First-principles data

With r2SCAN, we obtain for B19 TiPd [Pmma] a crystal density of 8.25 g/cm³, an energy above the lowest-energy combination of other phases of 6 meV atom⁻¹, a cohesive energy (E_coh) of 4.94 eV per atom and a DOS at the Fermi level of 0.91 per eV per atom.